{"formula": "Na3BeO3", "sg": "No. 14", "xc": "r²SCAN", "electron effective mass [m0]": 10.00}
{"formula": "TaV5Se4", "sg": "No. 65", "xc": "r²SCAN+rVV10", "mean nearest-neighbour (NN) distance of vanadium for a coordination number of 10 [angstrom]": 2.709}
{"formula": "interfacial Sc_Ti in the C49-TiSi2(021)/Si(110) contact", "case": "1.19×10¹⁴ cm⁻²", "xc": "r²SCAN", "remark": "an idealized interface; this method failed its lab check", "Φ_Bn [eV]": 0.41, "Schottky barrier height to p-type material, φ_Bp [eV]": 0.37}
{"formula": "Cu2GaBS4", "sg": "No. 82", "xc": "r²SCAN", "average volume per atom [Å³ per atom]": 16.2}
{"formula": "ZnGa6Al", "sg": "No. 12", "xc": "r²SCAN", "imaginary part of the interband dielectric function at 3 eV": 8.0, "imaginary part of the interband dielectric function at 5 eV": 2.3}
{"formula": "WFe2Ni", "sg": "P4/mmm", "case": "at 5 GPa", "xc": "r²SCAN", "lowest zone-centre optic mode frequency (negative when imaginary) [cm-1]": 164.2}
{"formula": "RuIn3(101)/RbAu(110) interface", "xc": "r²SCAN+rVV10", "work of separation W_sep [J/m^2]": 1.19, "shortest interatomic distance across the interface [angstrom]": 2.70, "interface dipole [eV]": 1.98}
{"formula": "CrSBr(001) covered by monoclinic Al2O3(100)", "xc": "r²SCAN+rVV10 with HSE06 band edges", "valence-band offset (film minus the substrate) [eV]": -0.902, "conduction-band offset (film minus the substrate) [eV]": 4.00}